Calculations on VSi₂O₆ (C2/c) with r2SCAN+U yield a unit cell volume (Z = 4) of 409.0 Å³. Calculations on AlZn₃Sr₂ (Cm) with DFT (PBEsol) yield a cell volume V of 277.7 Å³ and a number of atoms in the cell of 12. With hybrid DFT (HSE06), we obtain for La4NiPd3Zn2 (Cm) a cell volume (20 atoms) of 450.9 Å³. With rev-vdW-DF2, we obtain for PtReS₂Se₂ (Cm) a volume of the unit cell (Z = 2) of 234.7 Å³. Calculations on NiPdSi₄ (R3̄m) with DFT (LDA) yield a unit-cell volume (hexagonal axes) of 255.6 Å³, a number of atoms in the cell of 18 and a volume per atom of 14.20 Å³. Calculations on Cu₃CaSi (I4mm) with DFT (r2SCAN) yield a unit cell volume of 162.0 Å³ and a number of formula units Z of 2. Calculations on LiNiO2 (C2/m) with r2SCAN+U yield a volume of the unit cell of 262.7 Å³ and a number of atoms in the cell of 32. With DFT (r2SCAN), we obtain for Ru₂LiSi (Fm3̄m) a cell volume of 191.4 Å³, a number of atoms in the cell of 16 and a volume per atom of 11.96 Å³. With DFT (r2SCAN), we obtain for GeSi2O6 (P32) a cell volume V (27 atoms) of 349.6 Å³. With PBE+U, we obtain for Pr₂EuLi₄Si₄ (Immm) a conventional cell volume of 454.7 Å³ and a number of atoms in the cell of 22. Calculations on Ga₃SeS₂ (C2/m) with PBE+D3(BJ) yield a cell volume V of 542.5 Å³ and a number of formula units Z of 4. Calculations on Ni₃PdCo₃ (I4mm) with EAM (force field) yield a unit cell volume of 163.0 Å³, a number of atoms in the cell of 14 and a volume per atom of 11.65 Å³.